Computed values

Calculations on BaO4Te (No. 14) with GW (G₀W₀@r²SCAN) yield a calculated band gap Eg of 5.2 eV.
Calculations on ordered Mg0.25Hg0.75S (No. 160) (+1.6% equibiaxial strain in (0001)) with evGW0@r²SCAN yield a calculated band gap Eg of 0.8 eV.
With r²SCAN, we obtain for EuSc2Se4 (No. 62) a calculated band gap Eg of 0.1 eV.
Calculations on C5H9Br3O2 (No. 11) with HSE06 yield a calculated band gap Eg of 4.0 eV.